| formula | space group | theory | least direct gap by QSGW [eV] |
|---|---|---|---|
| OsTe2 (osmium ditelluride) | Pa-3, No. 205 | QSGW | 0.87 |